First-principles data

4H-silicon carbide, substitutional scandium on the silicon site (ScSi) | DFT (r2SCAN) (remark: at or just beyond a band edge in HSE06) | (+1/0) defect level above the top of the valence band -0.22 eV
trirutile zinc tantalate, substitutional titanium on the tantalum site (TiTa) | r2SCAN with HSE06 band edges | (+1/−1) defect level above the top of the valence band 0.70 eV | (+1/−1) defect level below the bottom of the conduction band 3.77 eV | (−1/−2) defect level above the top of the valence band 3.89 eV | (−1/−2) defect level below the bottom of the conduction band 0.58 eV
ordered CdSe₀.₅S₀.₅ in #115, substitutional indium on the cadmium site (InCd) | hybrid DFT (HSE06) | (+1/0) defect level above the top of the valence band 1.74 eV | (+1/0) defect level below the bottom of the conduction band 0.02 eV
ordered Mg₀.₈Zn₀.₂O in #12, substitutional lithium on the zinc site (LiZn) | DD-RSH-CAM (remark: further charges may be stable) | (0/−1) defect level above the top of the valence band 1.51 eV | (0/−1) defect level below the bottom of the conduction band 5.79 eV
HgAg₂SiS₄ in #31, vacancy on the silicon sublattice (VSi) | r2SCAN with HSE06 band edges (remark: further charges may be stable) | (−3/−4) defect level above the top of the valence band 1.59 eV | (−3/−4) defect level below the bottom of the conduction band 0.06 eV
FeAsS in P21/c, Fe vacancy | r2SCAN with HSE06 band edges (remark: further charges may be stable) | (+1/0) defect level above the top of the valence band 0.74 eV | (+1/0) defect level below the bottom of the conduction band 0.54 eV | (0/−1) defect level above the top of the valence band 0.89 eV | (0/−1) defect level below the bottom of the conduction band 0.39 eV
SnHgAg₂Te₃S in #8, substitutional fluorine on the sulfur site (FS) | hybrid DFT (HSE06) | (+1/0) defect level above the top of the valence band 0.55 eV | (+1/0) defect level below the bottom of the conduction band 0.00 eV
ZrOS in P213, Zr vacancy | hybrid DFT (HSE06) (remark: further charges may be stable) | (+2/0) defect level above the top of the valence band 1.62 eV | (+2/0) defect level below the bottom of the conduction band 1.92 eV | (0/−4) defect level above the top of the valence band 1.69 eV | (0/−4) defect level below the bottom of the conduction band 1.85 eV
sodium orthogermanate in #2, substitutional nickel on the germanium site (NiGe) | DD-RSH-CAM | (+1/0) defect level above the top of the valence band 2.87 eV | (+1/0) defect level below the bottom of the conduction band 4.52 eV | (0/−1) defect level above the top of the valence band 3.50 eV | (0/−1) defect level below the bottom of the conduction band 3.89 eV | (−1/−2) defect level above the top of the valence band 6.54 eV | (−1/−2) defect level below the bottom of the conduction band 0.85 eV
pyrochlore-type scandium disilicate, substitutional nickel on the scandium site (NiSc) | r2SCAN with HSE06 band edges | (+1/0) defect level above the top of the valence band 0.30 eV | (+1/0) defect level below the bottom of the conduction band 5.37 eV | (0/−1) defect level above the top of the valence band 1.35 eV | (0/−1) defect level below the bottom of the conduction band 4.32 eV | (−1/−2) defect level above the top of the valence band 4.63 eV | (−1/−2) defect level below the bottom of the conduction band 1.04 eV
magnesium orthosilicate in #164, substitutional aluminum on the silicon site (AlSi) | hybrid DFT (HSE06) (remark: further charges may be stable) | (0/−1) defect level above the top of the valence band 1.13 eV | (0/−1) defect level below the bottom of the conduction band 5.54 eV
Li₈N₂Se in #109, substitutional silicon on the nitrogen site (SiN) | r2SCAN with HSE06 band edges (remark: further charges may be stable) | (+3/0) defect level above the top of the valence band 1.44 eV | (+3/0) defect level below the bottom of the conduction band 1.56 eV | (0/−1) defect level above the top of the valence band 2.25 eV | (0/−1) defect level below the bottom of the conduction band 0.75 eV